Simulation summary

Crystal & Symmetry & Case & Functional & Remark & Result & expt. \\
\hline
UNiB4 (uranium nickel boride) & I4/mmm & point defect P_B (3-fold site), 1 in every 32 substituted & vdW-DF2 & - & electronic DOS in a window of about ±0.4 eV centered on the Fermi energy 0.905 states/eV per atom; spin polarisation of the electronic states near the Fermi level 37.12 %; net μ_spin per cell 11.54 μB; maximum atom-resolved spin moment 1.432 μB & - \\
Lu3B5O12 & Pmna & point defect O_i, optimal growth conditions for forming the defect & r2SCAN with HSE06 band edges & - & charge-state +2 formation energy (EF at the VB maximum) 1.69 eV; charge-state +1 formation energy (EF at the VB maximum) 2.33 eV; charge-state 0 formation energy (EF at the VB maximum) 3.44 eV; charge-state -1 formation energy (EF at the VB maximum) 6.89 eV; charge-state -2 formation energy (EF at the VB maximum) 10.94 eV & - \\
amorphous Zr67N33 & - & - & DFT-r2SCAN & a learned potential made the glass; some cells are partly ordered & harmonic vibrational heat capacity per unit mass at 100 K 0.176 J g⁻¹ K⁻¹; harmonic vibrational heat capacity per unit mass at 150 K 0.241 J g⁻¹ K⁻¹; harmonic vibrational heat capacity per unit mass at 200 K 0.282 J g⁻¹ K⁻¹; harmonic vibrational heat capacity per unit mass at 250 K 0.309 J g⁻¹ K⁻¹; harmonic vibrational heat capacity per unit mass at 300 K 0.326 J g⁻¹ K⁻¹; harmonic vibrational heat capacity per unit mass at 400 K 0.347 J g⁻¹ K⁻¹ & - \\
ZnSnN2 & I-42d & on the lattice of ZnTiN2 & DFT-PBEsol & - & calculated band gap Eg 0.3 eV & - \\
Pb2SnS3 & Immm & +1.5% biaxial strain in the (010) plane, other dimensions held & DFT-r2SCAN & - & calculated smallest direct gap 0.305 eV & - \\
EuAl3(BO3)4 & C2 & - & r2SCAN and HSE06 & signs depend on the cell's orientation & piezoelectric modulus e34 -0.41 C/m²; piezoelectric modulus e36 0.23 C/m² & - \\
Na2Te (sodium telluride) & Fm-3m & - & r2SCAN+rVV10 & - & formation energy relative to the convex hull 0.0 meV per atom; E_coh 2.69 eV atom⁻¹; mass per unit volume 3.04 g/cm3; formation energy per atom including spin-orbit coupling -1.098 eV atom⁻¹ & cohesive energy 2.52 eV per atom (heats of formation), density 2.93 g/cm³ (fluorite, X-ray), formation enthalpy -351.3 kJ/mol (298 K) \\
Ba-Ir-Cu compound Ba2IrCu & R3m & - & SevenNet-0 (machine-learned potential) & without LO-TO splitting & top zone-centre optical mode 170 1/cm & - \\
Sc3In2Ga & P4/mmm & - & DFT-r2SCAN & - & electronic density of states at the Fermi level N(EF) 0.56 per eV per atom & - \\
SrRu4P3 & P4/mmm & - & DFT-r2SCAN & - & plasma frequency ωp 4.14 eV; rms band velocity at the Fermi level 4.13 ×10⁵ m/s; ρ·λ 13.5 ×10⁻¹⁶ Ω m²; lowest plasma frequency ωp 2.62 eV; Drude plasma energy (maximum over directions) 4.72 eV; resistivity scaling figure of merit ρλ for the best axis 10.5 ×10⁻¹⁶ Ω m² & - \\
Ca-Mg-Bi compound CaMg5Bi4 & P-3m1 & - & DFT-PBEsol & - & elastic stiffness constant C44 17.67 GPa; νH 0.296; longitudinal sound speed in the polycrystalline material 3.312 km/s; polycrystalline transverse sound velocity 1.783 km/s; Debye temperature from elastic wave velocities 194.1 K & - \\
Zr-Fe-Cu compound Zr8Fe3Cu & C222 & - & DFT-r2SCAN & - & net magnetization 0.4 Bohr magnetons per atom & - \\